Calculated properties

Task: estimate the r2SCAN meta-GGA result for a freestanding sheet of MoWTe₄.
Answer: electron affinity (EA) 3.80 eV

Q: What does Boltzmann transport at a constant relaxation time (r2SCAN's bands fitted to HSE06's, with spin-orbit coupling) give for NbLi₃S₄ (No. 215) (temperature: 600, bands: hse06, doping: 21)?
A: The CRTA Seebeck coefficient α at a p-type doping level of 10²¹ cm⁻³ and 600 K is 186 μV K⁻¹, the inertial (conductivity) effective mass at 10²¹ holes/cm³ and 600 K is 2.54 m_0, the Fermi surface complexity factor at a hole concentration of 10²¹ cm⁻³ and 600 K is 2.2, the maximum p-type power factor at 600 K (τ = 10 fs) is 38.3 μW/(cm K²), the best-axis power factor S²σ at optimal hole doping at 600 K for a relaxation time of 10 fs is 38.3 μW/(cm K²) and the p-type power factor anisotropy at 600 K (best-axis peak over worst-axis value at the same doping) is 1.0.

Task: estimate the GGA-PBEsol result for VZr₂CN₂ (No. 107) (remark: doubtful).
Answer: bulk modulus B_0 261 GPa

Q: What does GGA-PBEsol give for AlNbWC (No. 187)?
A: The lowest Γ-point phonon frequency excluding acoustic modes (imaginary reported as negative) is 67.38 1/cm, the phonon-limited basal-plane resistivity at 300 K is 15.31 uOhm cm, the c-axis electron-phonon resistivity at 300 K is 47.39 uOhm cm, the electron-phonon mass enhancement parameter λ is 0.359 and the electron mean free path at 300 K is 7.790 nm.